Na2MgSiO4 (space group Pna21), at 300 K | r2SCAN | κ_L: 1.7 W/(m K) | isotopically pure κ_ph: 1.7 W/(m K) | lattice contribution to the thermal conductivity with 100 nm grains: 1.5 W/(m K) | lattice thermal diffusivity α_L: 0.73 mm²/s | constant-volume heat capacity: 2.37 MJ/(m³ K)